Computed values

crystal  symmetry  theory  reflectance trough wavelength [nm]  R at the reflectance dip [%]
Al₄Ag₄Mg₃  Immm  r²SCAN  460  67